Simulation summary

| compound | space group | system | method | result |
|---|---|---|---|---|
| ScCu2YO4 | P-3m1, #164 | - | DFT-r2SCAN | ΔHf -2.56 eV per atom |
| GaOF | Pmmn, #59 | - | r2SCAN+rVV10 | energy above the convex hull 64 meV per atom; cohesive energy 4.69 eV per atom; theoretical density 5.46 g cm⁻³ |
| Cs2AgCrS4 | Fddd | - | r2SCAN+rVV10 | average Bader volume per Cs atom 38.0 Å^3; average Bader volume per Ag atom 21.0 Å^3; average Bader volume per Cr atom 9.9 Å^3; average Bader volume per S atom 32.0 Å^3 |
| Na3B6O10Cl | P2_12_12_1, #19 | - | DFT-r2SCAN | Pugh's ratio B/G 1.39; longitudinal elastic wave velocity (vl) 6.01 km s⁻¹; S-wave velocity VS 3.64 km s⁻¹; mean acoustic wave velocity 4.02 km s⁻¹; Debye temperature θD 526 K; minimum lattice contribution to the thermal conductivity 1.4 W/(m K) |
| NaCd2InSeS3 | Cm, #8 | - | DFT-r2SCAN | low-frequency dielectric constant 8.3 |
| SrMgIr | Pnma | - | DFT-r2SCAN | electric field gradient (EFG) Vzz at strontium nuclei 2.34 ×10²¹ V/m²; strontium electric field gradient (EFG) asymmetry parameter 0.08; magnitude of e²qQ/h at the Sr site 17.3 MHz; frequency of the uppermost Sr NQR line 2.88 MHz; electric field gradient (EFG) Vzz at magnesium nuclei -0.28 ×10²¹ V/m²; magnesium electric field gradient (EFG) asymmetry parameter 0.78 |
| Sn2Si2Ge | Cm, #8 | - | DFT-r2SCAN | theoretical density 4.678 g cm⁻³; mean nearest-neighbour distance 2.472 angstrom; unit-cell parameter a 21.60 angstrom; length of lattice vector b 4.200 angstrom; cell length c 5.956 angstrom; β (conventional cell) 105.8 deg |
| La2PdPt4Ga3 | P-4m2, #115 | - | DFT-r2SCAN | interband imaginary permittivity ε″ at 0.5 eV 89; interband imaginary permittivity ε″ at 0.75 eV 61; interband imaginary permittivity ε″ at 1 eV 37; interband imaginary permittivity ε″ at 1.25 eV 33; interband imaginary permittivity ε″ at 1.5 eV 21; interband imaginary permittivity ε″ at 2 eV 16 |
| Cu5O5N | P-1, #2 | - | r2SCAN+U+rVV10 | volume 11.1 Å³/atom |
| ZnWN2 | P6_3/mmc, #194 | - | DFT-r2SCAN | splitting of the top two valence bands 1.14 eV |
| LiScS2 | R-3m | (10-14) surface, ending in LiScS2 over LiScS2, from the bulk band edges | DFT-r2SCAN | E_vac − E_VBM 5.67 eV |
| InV9S12 | R-3, #148 | - | r2SCAN shifted to the HSE06 gap | refractive index in the long-wavelength limit 3.71; ε∞ 13.8; refractive index at a wavelength of 589 nm 3.56; zero-frequency electronic birefringence Δn(0) 0.477; optical birefringence at 589 nm 0.495; lowest photon energy with direct absorption coefficient α_dir ≥ 1 μm⁻¹ 1.06 eV |